Ta2TiAl9 (space group Fmmm) was studied in PBEsol, where its cell volume V (48 atoms) equals 757.1 Å³ and its volume per atom equals 15.77 Å³.